Computed values

Within PBEsol, half-Heusler PtYSb is found to have a volume of the conventional unit cell (12 atoms) of 278.3 Å³.
K4CO5 (space group P-1) was studied in r2SCAN, where its cell volume (20 atoms) equals 361.4 Å³ and its volume per atom equals 18.07 Å³.